Simulation summary

Within r2SCAN+rVV10, a-Ge₁₈As₂₇Se₅₅ (at.%) (remark: a learned potential made the glass) is found to have a dens. of 4.320 g cm⁻³, an elastic modulus of 16.378 GPa, an average atomic coordination of 2.630, a mean bond length ⟨d⟩ of 2.415 Å and an E_form of -0.107 eV atom⁻¹.
cubic AlZr₄Se₈ (space group F4̄3m, #216) was studied in r2SCAN+rVV10, where its crystallographic density Dx equals 5.41 g cm⁻³, its energy relative to competing phases equals 27 meV/atom, its E_coh per atom equals 5.23 eV atom⁻¹ and its density of states at the Fermi energy equals 0.36 per eV per atom.
Within r2SCAN+rVV10, AgCuAl2Te2Se2 (space group C2) is found to have a crystallographic density Dx of 5.18 g cm⁻³, an energy relative to competing phases of 35 meV/atom and an E_coh per atom of 3.68 eV atom⁻¹.
Within r²SCAN, rhombohedral ScZn₂Ge₃ (space group R3̄m, #166) is found to have a crystallographic density Dx of 5.55 g cm⁻³, an energy relative to competing phases of 94 meV/atom, an E_coh per atom of 3.32 eV atom⁻¹ and a density of states at the Fermi energy of 0.46 per eV per atom.
Ti2AlN (space group P4/nmm) was studied in r²SCAN, where its crystallographic density Dx equals 4.39 g cm⁻³, its energy relative to competing phases equals 153 meV/atom, its E_coh per atom equals 5.57 eV atom⁻¹ and its density of states at the Fermi energy equals 0.47 per eV per atom. Experiment gives Ti2AlN (P63/mmc) a density of 4.31 g/cm³ (ceramic).
Within r²SCAN, monoclinic Zr₂GeO₆ (space group P2/c, #13) is found to have a crystallographic density Dx of 6.00 g cm⁻³, an energy relative to competing phases of 40 meV/atom and an E_coh per atom of 6.66 eV atom⁻¹.
Ca2Cu3AlGe4 (space group P-4m2) was studied in r²SCAN, where its crystallographic density Dx equals 5.54 g cm⁻³, its energy relative to competing phases equals 10 meV/atom, its E_coh per atom equals 3.92 eV atom⁻¹ and its density of states at the Fermi energy equals 0.22 per eV per atom.
Within r²SCAN, orthorhombic LaIrCu (space group Pnma, #62) is found to have a crystallographic density Dx of 11.05 g cm⁻³, an energy relative to competing phases of 106 meV/atom, an E_coh per atom of 5.43 eV atom⁻¹ and a density of states at the Fermi energy of 0.35 per eV per atom.
cubic Zr₆CdTl (space group Fm3̄m, #225) was studied in r²SCAN, where its crystallographic density Dx equals 8.08 g cm⁻³, its energy relative to competing phases equals 15 meV/atom, its E_coh per atom equals 4.79 eV atom⁻¹ and its density of states at the Fermi energy equals 0.88 per eV per atom.
Within r²SCAN, NiAs-type CrTe is found to have a crystallographic density Dx of 6.27 g cm⁻³, an energy relative to competing phases of 28 meV/atom, an E_coh per atom of 3.25 eV atom⁻¹ and a density of states at the Fermi energy of 0.38 per eV per atom.
Within r²SCAN, monoclinic Na₃MgHgSbO₆ (space group C2, #5) is found to have a crystallographic density Dx of 5.86 g cm⁻³, an energy relative to competing phases of 43 meV/atom and an E_coh per atom of 3.84 eV atom⁻¹.
Sb2O2ClF (space group P-1) was studied in r2SCAN+rVV10, where its crystallographic density Dx equals 4.85 g cm⁻³, its energy relative to competing phases equals 24 meV/atom and its E_coh per atom equals 3.87 eV atom⁻¹.
a-Ge₂₉As₃₈Se₃₃ (at.%) was studied in r2SCAN+rVV10 (remark: a learned potential made the glass), where its dens. equals 4.753 g cm⁻³, its elastic modulus equals 32.525 GPa, its average atomic coordination equals 2.970, its mean bond length ⟨d⟩ equals 2.454 Å and its E_form equals -0.034 eV atom⁻¹.
Within r²SCAN, rhombohedral SrSiF₆ (space group R3̄, #148) is found to have a crystallographic density Dx of 2.769 g cm⁻³, a nearest-neighbor distance averaged over all atoms of 1.781 Å, an a-axis lattice constant of 5.797 Å, a cell parameter along the c axis of 14.20 Å and an average nearest-neighbor distance at the 6-coordinate Si site of 1.692 Å.
Within HSE, orthorhombic BeHgCdTe₃ (space group Imm2, #44) is found to have a crystallographic density Dx of 6.380 g cm⁻³, a nearest-neighbor distance averaged over all atoms of 2.665 Å, an a-axis lattice constant of 4.361 Å, a lattice parameter b of 4.374 Å, a cell parameter along the c axis of 19.23 Å and an average nearest-neighbor distance at the 4-coordinate Cd site of 2.811 Å.
rhombohedral Zr₂AlB₆ (space group R3̄m, #166) was studied in r²SCAN, where its crystallographic density Dx equals 5.163 g cm⁻³, its nearest-neighbor distance averaged over all atoms equals 2.010 Å, its a-axis lattice constant equals 5.363 Å, its cell parameter along the c axis equals 10.62 Å, its mean interatomic distance between zirconium and its 12 nearest neighbouring atoms equals 2.519 Å and its mean interatomic distance between aluminum and its 12 nearest neighbouring atoms equals 2.512 Å.
Within r2SCAN+rVV10, defect chalcopyrite ZnGa2Te4 (space group I-4) is found to have a crystallographic density Dx of 5.64 g cm⁻³, an energy relative to competing phases of -17 meV/atom and an E_coh per atom of 2.98 eV atom⁻¹. In experiments on ZnGa2Te4 (I-4), the density is 5.67 g/cm³ (defect chalcopyrite, structure uncertain).
rhombohedral In₃Al₂P₂As₃ (space group R3m, #160) was studied in r²SCAN, where its crystallographic density Dx equals 4.537 g cm⁻³, its nearest-neighbor distance averaged over all atoms equals 2.488 Å, its a-axis lattice constant equals 4.136 Å, its cell parameter along the c axis equals 50.78 Å and its average nearest-neighbor distance at the 4-coordinate Al site equals 2.470 Å.
amorphous Sn51Al30Si19 oxide was studied in r2SCAN+rVV10 (remark: a learned potential made the glass), where its dens. equals 4.921 g cm⁻³, its elastic modulus equals 110.417 GPa, its mean coordination of the cations equals 5.193, its mean bond length ⟨d⟩ equals 1.936 Å and its E_form equals -2.337 eV atom⁻¹.
Within r2SCAN+rVV10, amorphous Si89Al11 oxynitride with 39% N (remark: a learned potential made the glass) is found to have a mass density ρm of 2.73 g cm⁻³.
cubic CdRh₂Se₄ (space group Fd3̄m, #227) was studied in r²SCAN, where its crystallographic density Dx equals 6.88 g cm⁻³, its energy relative to competing phases equals -1 meV/atom and its E_coh per atom equals 3.74 eV atom⁻¹.
tetragonal La₂Ni₃InSn₄ (space group P4̄m2, #115) was studied in r²SCAN, where its crystallographic density Dx equals 7.95 g cm⁻³.
Mn3PtSb2 (space group I-42d) was studied in r²SCAN, where its crystallographic density Dx equals 8.44 g cm⁻³, its E_coh per atom equals 3.80 eV atom⁻¹ and its density of states at the Fermi energy equals 0.199 per eV per atom.
amorphous Ti33Pb28Nb20Si19 oxide was studied in r2SCAN+rVV10 (remark: a learned potential made the glass), where its dens. equals 5.023 g cm⁻³, its elastic modulus equals 55.626 GPa, its mean coordination of the cations equals 5.164, its mean bond length ⟨d⟩ equals 2.063 Å and its E_form equals -2.733 eV atom⁻¹.